PBEsol+DMFT run on W3VS8 (P-6m2) finished: γel = 11.71 mJ/(mol K²)
r2SCAN run on Ba2CmReO6 (Fm-3m) finished: energy above the convex hull = 5 meV/atom, energy of cohesion = 6.05 eV atom⁻¹, electronic density of states at the Fermi level N(EF) = 0.39 per eV per atom, γ_bare = 1.11 ×10⁻⁴ k_B/K per atom, density = 8.69 g/cm^3, net magnetic moment = 5 μB per formula unit
r2SCAN+rVV10 run on NpPdTlS3 (P21/m) finished: energy above the convex hull = 103 meV/atom, energy of cohesion = 4.58 eV atom⁻¹, electronic density of states at the Fermi level N(EF) = 0.20 per eV per atom, γ_bare = 2.88 mJ/(mol K²), density = 7.15 g/cm^3, formation energy per atom including spin-orbit coupling = -1.054 eV atom⁻¹
r2SCAN run on Y3Os4Si12 (Cmce) finished: energy above the convex hull = 22 meV/atom, energy of cohesion = 5.90 eV atom⁻¹, electronic density of states at the Fermi level N(EF) = 0.20 per eV per atom, γ_bare = 8.9 mJ/(mol K²), density = 7.40 g/cm^3, formation energy per atom including spin-orbit coupling = -0.577 eV atom⁻¹
r2SCAN run on Ga2Pt4Y3 (C2/m) finished: energy above the convex hull = 27 meV/atom, energy of cohesion = 5.72 eV atom⁻¹, electronic density of states at the Fermi level N(EF) = 0.64 per eV per atom, γ_bare = 13.68 mJ/(mol K²), density = 11.01 g/cm^3, formation energy per atom including spin-orbit coupling = -1.166 eV atom⁻¹
r2SCAN run on V4W5Cr (P4/mmm) finished: energy above the convex hull = 35 meV/atom, energy of cohesion = 6.25 eV atom⁻¹, electronic density of states at the Fermi level N(EF) = 0.58 per eV per atom, γ_bare = 13.7 mJ/(mol K²), density = 13.69 g/cm^3, formation energy per atom including spin-orbit coupling = -0.037 eV atom⁻¹
PBEsol+DMFT run on MnCrP2 (P63/mmc), on the lattice of MnWP2 finished: γel = 24.436 mJ/(mol K²)
r2SCAN run on Sn5Ni3Sb (P2/m) finished: energy above the convex hull = 77 meV/atom, energy of cohesion = 3.73 eV atom⁻¹, electronic density of states at the Fermi level N(EF) = 0.42 per eV per atom, γ_bare = 8.82 mJ/(mol K²), density = 7.92 g/cm^3, formation energy per atom including spin-orbit coupling = -0.083 eV atom⁻¹
r2SCAN run on AuPdLa (P-62m) finished: energy above the convex hull = 0.0 meV/atom, energy of cohesion = 4.71 eV atom⁻¹, electronic density of states at the Fermi level N(EF) = 0.46 per eV per atom, γ_bare = 3.27 mJ/(mol K²), density = 10.87 g/cm^3, formation energy per atom including spin-orbit coupling = -0.899 eV atom⁻¹
r2SCAN run on Zn3Mg6La2 (P-62m) finished: energy above the convex hull = 91 meV/atom, energy of cohesion = 2.18 eV atom⁻¹, electronic density of states at the Fermi level N(EF) = 0.56 per eV per atom, γ_bare = 14.6 mJ/(mol K²), density = 3.85 g/cm^3
PBEsol run on InAg3 (P-6m2) finished: standard entropy at 298.15 K = 182.48 J/(mol K)
r2SCAN run on RhMoNbTa (P4mm) finished: energy above the convex hull = 33 meV/atom, energy of cohesion = 6.69 eV atom⁻¹, electronic density of states at the Fermi level N(EF) = 0.74 per eV per atom, γ_bare = 6.96 mJ/(mol K²), density = 12.04 g/cm^3, formation energy per atom including spin-orbit coupling = -0.325 eV atom⁻¹
r2SCAN run on Pd8NbTi2 (C2/m) finished: energy above the convex hull = 60 meV/atom, energy of cohesion = 4.96 eV atom⁻¹, electronic density of states at the Fermi level N(EF) = 0.47 per eV per atom, γ_bare = 12.2 mJ/(mol K²), density = 10.35 g/cm^3
r2SCAN+rVV10 run on AuSr2Sb (Fm-3m) finished: phonon entropy at 50 K = 48.0 J/(mol K), phonon entropy at 100 K = 100.8 J/(mol K), phonon entropy at 200 K = 165.2 J/(mol K), phonon entropy at 298 K = 204.0 J/(mol K), phonon entropy at 600 K = 273.2 J/(mol K), phonon entropy at 1000 K = 324.0 J/(mol K)
r2SCAN run on InAu8Sb2 (P-1) finished: energy above the convex hull = 64 meV/atom, energy of cohesion = 3.18 eV atom⁻¹, electronic density of states at the Fermi level N(EF) = 0.31 per eV per atom, γ_bare = 8.0 mJ/(mol K²), density = 13.96 g/cm^3, formation energy per atom including spin-orbit coupling = 0.001 eV atom⁻¹
PBEsol+DMFT run on Co2Ca2CSi (C2/m) finished: γel = 4.116 mJ/(mol K²)
r2SCAN+rVV10 run on copper(I) tetrabromoaluminate (CuAlBr4) (P-42c) finished: Cv(50 K) = 70.2 J/(mol K), Cv(100 K) = 105.6 J/(mol K), Cv(200 K) = 131.4 J/(mol K), Cv(298 K) = 140.4 J/(mol K), Cv(600 K) = 147.0 J/(mol K), Cv(1000 K) = 148.8 J/(mol K)
r2SCAN+rVV10 run on Ga0.29Ge0.29In0.29Zn0.13O1.58 glass (remark: a learned potential made the glass) finished: lattice vibrational entropy at 300 K = 2.44 k_B per atom, zero point energy EZP = 69.4 meV/atom
r2SCAN+rVV10 run on CuYbK2Cl6 (Fm-3m) finished: energy above the convex hull = 31 meV/atom, energy of cohesion = 3.64 eV atom⁻¹, electronic density of states at the Fermi level N(EF) = 0.51 per eV per atom, γ_bare = 11.9 mJ/(mol K²), density = 3.41 g/cm^3, formation energy per atom including spin-orbit coupling = -2.042 eV atom⁻¹
PBEsol+DMFT run on Pt3Ru (P4/mmm) (remark: doubtful: the k-mesh, or the interpolation on it, may be too coarse) finished: γel = 16.324 mJ/(mol K²)
r2SCAN run on Cu4Lu3Si4 (Immm) finished: energy above the convex hull = 0.0 meV/atom, energy of cohesion = 4.95 eV atom⁻¹, electronic density of states at the Fermi level N(EF) = 0.20 per eV per atom, γ_bare = 5.1 mJ/(mol K²), density = 8.51 g/cm^3
r2SCAN, quasi-harmonic to first order, at constant pressure, with the electrons' part, if any run on ordered Ga0.25Al1.75O3 (R-3) finished: Cp(300 K) from r2SCAN = 82.0 J/(mol K)
r2SCAN run on AuAgCa3 (Pm) finished: energy above the convex hull = 100 meV/atom, energy of cohesion = 2.93 eV atom⁻¹, electronic density of states at the Fermi level N(EF) = 0.57 per eV per atom, γ_bare = 6.75 mJ/(mol K²), density = 4.69 g/cm^3, formation energy per atom including spin-orbit coupling = -0.423 eV atom⁻¹
r2SCAN run on Mg7Ag2Au2 (Imm2) finished: energy above the convex hull = 25 meV/atom, energy of cohesion = 2.58 eV atom⁻¹, electronic density of states at the Fermi level N(EF) = 0.30 per eV per atom, γ_bare = 7.7 mJ/(mol K²), density = 6.17 g/cm^3, formation energy per atom including spin-orbit coupling = -0.361 eV atom⁻¹
r2SCAN run on ZnPd6Mg5 (Immm) finished: energy above the convex hull = 5 meV/atom, energy of cohesion = 3.58 eV atom⁻¹, electronic density of states at the Fermi level N(EF) = 0.39 per eV per atom, γ_bare = 10.9 mJ/(mol K²), density = 7.46 g/cm^3
PBEsol+DMFT run on Al4RuAgCo4 (P2/m) finished: γel = 97.07 mJ/(mol K²)
r2SCAN run on Pt4Ca2Si3As (P-4m2) finished: energy above the convex hull = 62 meV/atom, energy of cohesion = 5.31 eV atom⁻¹, electronic density of states at the Fermi level N(EF) = 0.42 per eV per atom, γ_bare = 9.9 mJ/(mol K²), density = 9.44 g/cm^3, formation energy per atom including spin-orbit coupling = -0.922 eV atom⁻¹
r2SCAN run on NiCaSi2 (Cmcm) finished: phonon entropy at 50 K = 4.8 J/(mol K), phonon entropy at 100 K = 24.0 J/(mol K), phonon entropy at 200 K = 67.6 J/(mol K), phonon entropy at 298 K = 101.2 J/(mol K), phonon entropy at 600 K = 166.8 J/(mol K), phonon entropy at 1000 K = 216.8 J/(mol K)
r2SCAN run on MoCo2Zn (P4/mmm) finished: energy above the convex hull = 72 meV/atom, energy of cohesion = 4.10 eV atom⁻¹, electronic density of states at the Fermi level N(EF) = 0.47 per eV per atom, γ_bare = 4.44 mJ/(mol K²), density = 9.19 g/cm^3
r2SCAN+rVV10 run on Rb3BAs2 (C2/c) finished: Cv(50 K) = 84.0 J/(mol K), Cv(100 K) = 111.6 J/(mol K), Cv(200 K) = 130.2 J/(mol K), Cv(298 K) = 136.8 J/(mol K), Cv(600 K) = 145.2 J/(mol K), Cv(1000 K) = 147.6 J/(mol K)
r2SCAN run on InLaCa (P3m1) finished: energy above the convex hull = 81 meV/atom, energy of cohesion = 3.29 eV atom⁻¹, electronic density of states at the Fermi level N(EF) = 0.13 per eV per atom, γ_bare = 0.90 mJ/(mol K²), density = 5.01 g/cm^3
r2SCAN run on Ga4AgPt3Sr2 (P-4m2) finished: energy above the convex hull = 8 meV/atom, energy of cohesion = 4.28 eV atom⁻¹, electronic density of states at the Fermi level N(EF) = 0.48 per eV per atom, γ_bare = 11.4 mJ/(mol K²), density = 9.43 g/cm^3, formation energy per atom including spin-orbit coupling = -0.779 eV atom⁻¹